1. rhombohedral Mg₃Ge₉B₃₆C [R3m]: r²SCAN net moment 0.0 μB/atom
2. orthorhombic intermetallic Pt₃Pd₂In [Fddd], at 10 GPa: r²SCAN longest distance from In to its first shell of neighbours 2.811 Å, change in volume -4.183 %
3. CaPb2Te3 [Immm]: PBEsol energy of formation -0.8 eV/atom
4. Zr3TiO [Pm-3m]: r²SCAN interband ε2 (0.5 eV) 32, interband ε2 (0.75 eV) 43, interband ε2 (1 eV) 26, interband ε2 (1.25 eV) 26, interband ε2 (1.5 eV) 30, interband ε2 (2 eV) 28
5. film of rhombohedral PdCoO₂(01-15) on rhombohedral InSe(0001): r²SCAN+rVV10 shortest distance across 2.38 Å, interface dipole -0.35 eV
6. LaScPd2Ge2 [P-3m1]: r²SCAN energy of formation -1.0 eV/atom
7. monoclinic lithium pertechnetate [P2₁/c]: r²SCAN+rVV10 density 3.50 g/cm³, energy above competing phases -158 meV/atom, cohesive energy 5.08 eV/atom
8. tetragonal lithium thallium sulfide (LiTlS) [P4/nmm], magnesium substituting for lithium (Mg_Li), in the growth that favours it most: r²SCAN+rVV10 with HSE06 band edges formation energy with Fermi level at valence band top (charge +1) -0.87 eV, formation energy with Fermi level at valence band top (charge 0) 0.64 eV
9. tetragonal intermetallic La₂PtAuAl₆ [P4mm]: r²SCAN superconducting temperature at other mu star (0.10) 0.88 K, superconducting temperature at other mu star (0.16) 0.15 K
10. rhombohedral calcium indium tantalum oxide (Ca₂InTaO₆) [R3], (11-20) surface: r²SCAN surface energy 1.4 J/m2
11. Cu5AlP [P4/mmm]: r²SCAN mean interband ε2 from 800 to 2500 nm 28
12. Ba₀.₅Pb₀.₅HfO₃–PbSnO₃ heterointerface (substrate: Ba₀.₅Pb₀.₅HfO₃(001)): a dielectric-dependent hybrid + SOC hole barrier from the first layer into the second -0.0205 eV, calculated first layer's gap 4.49 eV, calculated second layer's gap 2.95 eV
13. In4AlAs5 [I-4], (100) surface, 14.2 Å film: r²SCAN surface electron affinity 3.7 eV
14. orthorhombic CaMg₂Se₂S [Imm2]: PBEsol energy of formation -1.6 eV/atom
15. tetragonal intermetallic MoCr₃Rh₄ [I4/mmm]: SevenNet-l3i5 (machine-learned potential) (remark: not the ground state) elastic constant C44 122.7 GPa, Poisson's ratio (Hill average) 0.332, longitudinal speed of sound in a polycrystal 5.912 km/s, transverse speed of sound in a polycrystal 2.963 km/s, elastic Debye temperature 414.4 K
16. orthorhombic intermetallic SrCu₆Zn₆ [Immm]: r²SCAN field gradient Vzz (Sr) 4.05 ×10²¹ V/m², field gradient's asymmetry (Sr) 0.04, quadrupole coupling size (Sr) 29.9 MHz, highest NQR line (Sr) 4.97 MHz